| Crystal | Symmetry | System | Functional | Remark | Result |
|---|---|---|---|---|---|
| Sc4Pd9Al24 | P-1 | - | DFT-r2SCAN | - | E_form -0.71 eV/atom |
| CuRhF6 | R-3 | Rh 3d core level, reference: rhodium, in space group 225 | DFT-r2SCAN | - | EB measured from E_VBM 308.40 eV; core-level shift 1.20 eV; initial-state BE shift 0.53 eV; core-hole screening contribution to the binding energy shift 0.67 eV |
| amorphous Si52Al28P20 oxide | - | - | r2SCAN+rVV10 | a learned potential made the glass | specific heat capacity in the harmonic approximation at 100 K 0.267 J/g·K; specific heat capacity in the harmonic approximation at 150 K 0.417 J/g·K; specific heat capacity in the harmonic approximation at 200 K 0.545 J/g·K; specific heat capacity in the harmonic approximation at 250 K 0.652 J/g·K; specific heat capacity in the harmonic approximation at 300 K 0.742 J/g·K; specific heat capacity in the harmonic approximation at 400 K 0.879 J/g·K |
| RuPb4P4 | P1 | - | MACE-MPA-0 (machine-learned potential) | - | lowest zone-centre optic mode frequency (negative when imaginary) 38.73 cm-1 |
| Ca2As | I4/mmm | - | HSE06 + SOC | - | undoped electrical conductivity over relaxation time along the a axis at 300 K 0.0040 ×10¹⁸ per Ω m s; undoped electrical conductivity over relaxation time along the a axis at 600 K 0.41 ×10¹⁸ per Ω m s; undoped electrical conductivity over relaxation time along the a axis at 900 K 2.2 ×10¹⁸ per Ω m s; σc/τ (undoped, 300 K) 0.00081 ×10¹⁸ per Ω m s; σc/τ (undoped, 600 K) 0.060 ×10¹⁸ per Ω m s; σc/τ (undoped, 900 K) 0.26 ×10¹⁸ per Ω m s |
| BaSnN2 | P4/nmm | - | DFT-HSE06 | - | lowest zone-centre optic mode frequency (negative when imaginary) 80.83 cm-1 |
| EuAuGe | Imm2 | - | DFT-r2SCAN | - | net magnetization 1.24 T; spin polarization P at the Fermi energy 76 % |
| magnesium orthogermanate | Pnma | at 300 K | DFT-r2SCAN | - | median mean free path of heat carriers 34 nm; median group velocity of heat-carrying phonons 4.0 km s⁻¹; τ_median of heat-conducting phonons 8.0 ps |